{"formula": "tetragonal GaGe2Bi", "sg": "#122", "xc": "r2SCAN+rVV10", "crystal density [g cm⁻³]": 6.48, "decomposition energy ΔEd (compound minus competing phases) [meV/atom]": 107, "cohesive energy [eV atom⁻¹]": 3.31, "D(EF) [per eV per atom]": 0.07}